| Crystal | Symmetry | Method | Real part of the dielectric constant at a wavelength of 633 nm | Im(ε) at 633 nm |
|---|---|---|---|---|
| L12 Pd3Mn | - | r²SCAN | -3.3 | 19 |
| Mg5Zn intermetallic | P4/mmm | r²SCAN | -33 | 9.2 |
| ScMnGa2 intermetallic | Cmcm | r²SCAN | -1.5 | 22 |
| MnCoCuZn | F-43m | r²SCAN | -6.1 | 16 |
| scandium nickel germanide Sc2Ni3Ge | R-3m | r²SCAN | -3.5 | 16 |
| LaRh4Bi intermetallic | F-43m | r²SCAN | -12 | 27 |
| orthorhombic PtSi | Pnma | r²SCAN | 8.8 | 12 |
| Sc2PtAl3 | P63/mmc | r²SCAN | 0.12 | 21 |